## dimolybdenum trisulfide (space group P21/m)
r2SCAN results
unit-cell volume: 167.1 Å³
number of formula units Z: 2

## Rb3HgGe2Br9 (space group P-3m1)
r²SCAN+rVV10 results
unit-cell volume (Z = 1): 492.3 Å³
volume per atom: 32.82 Å³

## Ti3Te2Se (space group C2/m)
r²SCAN+D3(BJ) results
unit-cell volume: 508.9 Å³
number of atoms in the cell: 24

## EuH2 (space group P63/mmc)
r2SCAN results
unit-cell volume: 75.36 Å³
number of formula units Z: 2

## LiCaMnF6 (space group Cc)
PBE+U results
unit-cell volume (36 atoms): 465.8 Å³

## AuScSe2 (space group P3m1)
PBE results
remark: doubtful: it relaxed to a cell whose proportions differ from the given one's by over 8%
unit-cell volume (4 atoms): 112.4 Å³

## LiLuSiCO6 (space group R3)
r2SCAN results
unit-cell volume (hexagonal axes, 30 atoms): 344.6 Å³

## W2IrPt (space group Cmmm)
optB88-vdW results
unit-cell volume (8 atoms): 122.8 Å³